Task: estimate the r2SCAN+rVV10 result for tetragonal CuAlTe2(110) grown on cubic CsCl(110).
Answer: work per unit area to separate the interface into two free surfaces 0.31 J/m^2, smallest cross-interface atomic separation 2.26 Å and interfacial dipole shift 3.16 eV

Task: estimate the r2SCAN+rVV10 result for Pt3TeSOSe3 (Cm).
Answer: average distance between S and its 3 nearest neighbours 2.374 Å and average distance between O and its 3 nearest neighbours 2.212 Å

Task: estimate the r²SCAN result for cubic Sn7Fe8La21C12 (Fm-3m).
Answer: paramagnetic Curie–Weiss temperature -477 K

Task: estimate the r²SCAN result for KLa2GaO5 (I4/mcm).
Answer: ΔHf -2.92 eV per atom

Task: estimate the r2SCAN with spin–orbit coupling result for K2CuNbSe4 (Fddd).
Answer: Seebeck coefficient α at 900 K without doping 30 uV/K

Task: estimate the HSE06 result for orthorhombic ordered Ga0.5Al0.5N (Pna21).
Answer: theoretical minimum direct band gap 4.44 eV and theoretical fundamental gap including spin–orbit effects 4.44 eV

Q: What does r2SCAN+U give for triclinic V4O3F9 (P1)?
A: The ΔE_hull is 1 meV per atom and the D_calc is 3.49 g cm⁻³.

Task: estimate the r²SCAN result for In2AlP3 (Cc).
Answer: D_calc 4.06 g cm⁻³, formation energy with respect to competing phases 3 meV per atom and E_coh 3.59 eV per atom

Q: What does r2SCAN+rVV10 give for rhombohedral SnIn2CaCl6 (R3)?
A: The principal EFG component Vzz at the Ca site is 0.60 ×10²¹ V/m², the electric field gradient asymmetry η at the calcium nucleus is 0.00, the abs(CQ) for Ca is 0.595 MHz, the Ca NQR frequency ν_NQR (highest line) is 0.128 MHz, the principal EFG component Vzz at the Sn site is 0.70 ×10²¹ V/m² and the electric field gradient asymmetry η at the tin nucleus is 0.00.

Task: estimate the r²SCAN result for La2HfPt4Si3 (P-4m2).
Answer: ρλ figure of merit along the worst transport axis 42.3 ×10⁻¹⁶ Ω m²

Task: estimate the r2SCAN+rVV10 result for orthorhombic CaCl2(100) grown on hexagonal MoSe2(0001).
Answer: work per unit area to separate the interface into two free surfaces 0.134 J/m^2, smallest cross-interface atomic separation 3.36 Å and interfacial dipole shift 0.206 eV

Q: What does r2SCAN+U give for monoclinic TiMnO4 (P2/c)?
A: The elastic constant C11 is 312 GPa, the elastic constant C12 is 184 GPa, the elastic constant C13 is 154 GPa, the elastic constant C22 is 384 GPa, the elastic constant C23 is 132 GPa and the elastic constant C33 is 423 GPa.

Task: estimate the HSE06 result for triclinic HfCu2TlBr8 (P-1).
Answer: theoretical minimum direct band gap 0.95 eV and theoretical fundamental gap including spin–orbit effects 0.87 eV

Q: What does r2SCAN+rVV10 give for Na3Fe(NH3)(CN)5·7H2O (P-1)?
A: The principal EFG component Vzz at the Fe site is 4.06 ×10²¹ V/m² and the electric field gradient asymmetry η at the iron nucleus is 0.14.

Q: What does r²SCAN give for monoclinic Pt4Y3Si2 (C2/m)?
A: The optical absorption per unit volume of a small spherical particle in water between 400 and 700 nm is 21 μm²/μm³ and the optical absorption per unit volume of a small spherical particle in water between 700 and 1350 nm is 5.4 μm²/μm³.

Task: estimate the r²SCAN result for hexagonal ZnSc4GeC2 (P-6m2).
Answer: average partial charge on scandium by Bader partitioning 1.65 e, average partial charge on zinc by Bader partitioning -0.96 e, average partial charge on germanium by Bader partitioning -1.20 e and average partial charge on carbon by Bader partitioning -2.21 e